Simulation summary

## rhombohedral Sr3Os2Tc2O12 (space group R32)
DFT-r2SCAN results
volume of the conventional unit cell (hexagonal axes, 57 atoms): 713.6 Å³

## K2IBr (space group P4/mmm)
DFT-r2SCAN results
unit cell volume: 161.2 Å³
number of formula units Z: 1

## cubic CaZnSi (space group F-43m)
DFT-HSE06 results
volume of the unit cell (Z = 4): 271.0 Å³

## monoclinic Nb2NPO (space group P2/m)
DFT-PBE results
cell volume: 89.33 Å³
number of atoms in the cell: 5

## BiAlO3 (space group R-3)
r2SCAN+D4 results
cell volume V (hexagonal axes): 426.3 Å³
number of formula units Z: 6
volume per atom: 14.21 Å³

## antifluorite Mg2Ge (space group Fm-3m)
DFT-r2SCAN results
cell volume V: 258.9 Å³
number of formula units Z: 4

## Mg3Hg3Se5Te (space group P3m1)
DFT-r2SCAN results
unit cell volume: 347.1 Å³
number of formula units Z: 1

## orthorhombic Sc3TaO7 (space group C2221)
DFT-r2SCAN results
cell volume: 515.9 Å³
number of atoms in the cell: 44

## orthorhombic Ca2IrCuAl4 (space group Amm2)
DFT-r2SCAN results
cell volume V (16 atoms): 312.2 Å³
volume per atom: 19.51 Å³

## tetragonal KCuO (space group I4/mmm)
r2SCAN+U results
volume of the conventional unit cell (Z = 8): 469.0 Å³

## orthorhombic Sc3In3Sn4 (space group Cmmm)
DFT-r2SCAN results
volume of the unit cell (20 atoms): 466.6 Å³

## hexagonal NaAgF2 (space group P63/mmc)
optB88-vdW results
cell volume: 110.3 Å³
number of formula units Z: 2
volume per atom: 13.78 Å³

## cubic EuS (space group Fm-3m)
DFT-PBEsol results
volume of the conventional unit cell (8 atoms): 186.5 Å³
volume per atom: 23.31 Å³

## Ba2ZrS4 (space group I4/mmm)
DFT-PBEsol results
unit cell volume: 377.9 Å³
number of formula units Z: 2

## W7PoO24 (space group P1)
r2SCAN+U results
unit cell volume (Z = 2): 844.8 Å³

## TiAg2Al (space group P4mm)
WC results
unit cell volume: 64.87 Å³
number of atoms in the cell: 4